Calculated properties

Task: estimate the LDA result for NaAuTe in P4/nmm.
Answer: cell volume 140.2 Å³ and number of formula units Z 2

Q: What does r2SCAN give for HgSiO3 in R-3c?
A: The cell volume (hexagonal axes) is 288.1 Å³ and the number of atoms in the cell is 30.

Q: What does HSE06 give for Na2HgF4 in Cmmm?
A: The cell volume is 224.7 Å³ and the number of formula units Z is 2.

Q: What does PW91 give for LiInSe2 in I4/mcm?
A: The cell volume (Z = 4) is 393.0 Å³.

Q: What does r2SCAN give for In3GaN4 in P-43m?
A: The cell volume is 115.6 Å³, the number of atoms in the cell is 8 and the volume per atom is 14.45 Å³.

Q: What does PBEsol give for CsPbBrCl2 in Pmn21?
A: The cell volume is 678.1 Å³ and the number of atoms in the cell is 20.

Q: What does r2SCAN+U give for Li4Fe2Zr2O9 in Cmmm?
A: The cell volume (Z = 2) is 372.6 Å³ and the volume per atom is 10.96 Å³.

Task: estimate the GFN1-xTB (tight binding) result for B2AsP in P-4m2.
Answer: cell volume 50.13 Å³, number of formula units Z 1 and volume per atom 12.53 Å³